Calculated properties

crystal & symmetry & method & result \\
\hline
NbSbS₂ & P6̄m2 & r2SCAN+rVV10 & unit-cell volume 83.24 Å³; number of atoms in the cell 4; volume per atom 20.81 Å³ \\
Ru3NiGeSi2 & Pnma & PBE & cell volume (Z = 4) 360.9 Å³ \\
CsAg₂MoBr₈ & P1̄ & r2SCAN+U+rVV10 & cell volume 384.7 Å³; number of atoms in the cell 12 \\
In3BAsSb3 & Pm & PBEsol & unit cell volume (8 atoms) 227.1 Å³; volume per atom 28.39 Å³ \\
LaCoGa₂ & Cmcm & r2SCAN & unit cell volume (Z = 4) 299.0 Å³ \\
NiIn₃ & Pm3̄m & LDA & cell volume (Z = 1) 75.28 Å³ \\
HfTa2NbN4 & Cmmm & PET-MAD-S 1.6 (machine-learned potential) & unit cell volume (Z = 2) 174.4 Å³ \\
PrLuO₃ perovskite & - & r2SCAN & volume of the unit cell 290.0 Å³; number of atoms in the cell 20 \\
TaRu₂In & Fm3̄m & r2SCAN & conventional cell volume 254.6 Å³; number of formula units Z 4 \\
NiTa3S6 & P6322 & r2SCAN & unit cell volume 346.2 Å³; number of formula units Z 2 \\
Na2MgCl4 & Pbam & PBE & cell volume V 323.3 Å³; number of formula units Z 2 \\
InAlSO₂ & P1 & MACE-MPA-0 (machine-learned potential) & conventional cell volume 166.4 Å³; number of atoms in the cell 10; volume per atom 16.64 Å³ \\
Ga₅AlAs₆ & P3m1 & GFN1-xTB (tight binding) & unit cell volume 283.6 Å³; number of formula units Z 1; volume per atom 23.63 Å³ \\
AgCu2Pt & P-6m2 & PET-OMAD-S (machine-learned potential) & conventional cell volume 55.10 Å³; number of formula units Z 1; volume per atom 13.78 Å³ \\
CdHgZn₂S₄ & P1 & Stillinger-Weber (force field) & unit cell volume 356.3 Å³; number of formula units Z 2 \\
Co2AlPb2 & P-3m1 & MS0 & cell volume (5 atoms) 92.79 Å³ \\